Calculated properties

* V-Co-Pt compound VCoPt [Imm2]: r²SCAN crystal density 12.90 g/cc, cohesive energy of the solid 5.34 eV/atom, N(EF) 0.87 per eV per atom
* gadolinium nickel sulfide (GdNi₂S) [Pnma]: r²SCAN crystal density 7.84 g/cc, energy relative to the most stable decomposition products 448 meV per atom, cohesive energy of the solid 4.76 eV/atom, N(EF) 0.57 per eV per atom
* CsSrI3 [Cmcm]: r²SCAN crystal density 4.11 g/cc, energy relative to the most stable decomposition products -18 meV per atom, cohesive energy of the solid 3.17 eV/atom; vs lab value: CsSrI3 (Cmcm): density 4.25 g/cm³ (single crystal, Eu-doped)
* Mn₄LuSi₂H₂ [P4₂/mnm]: r²SCAN crystal density 7.18 g/cc, energy relative to the most stable decomposition products 110 meV per atom, cohesive energy of the solid 3.84 eV/atom, N(EF) 0.58 per eV per atom
* Br (bromine) [I4/mmm]: r²SCAN+D3 crystal density 4.66 g/cc, energy relative to the most stable decomposition products 217 meV per atom, N(EF) 0.42 per eV per atom; vs lab value: Br2 (solid, Cmce): density 4.05 g/cm³ (solid)
* K-Ca-Bi compound KCaBi [Pnma]: r²SCAN crystal density 4.20 g/cc, energy relative to the most stable decomposition products -64 meV per atom, cohesive energy of the solid 2.62 eV/atom
* sodium rhodium boride (Na₃Rh₈B₈) [C222], non-spin-polarized: r²SCAN crystal density 5.87 g/cc, cohesive energy of the solid 5.30 eV/atom, N(EF) 0.26 per eV per atom
* Ti-Ir-Ga compound TiIrGa [F4̄3m]: r²SCAN crystal density 9.76 g/cc, energy relative to the most stable decomposition products 248 meV per atom, cohesive energy of the solid 5.50 eV/atom, N(EF) 1.10 per eV per atom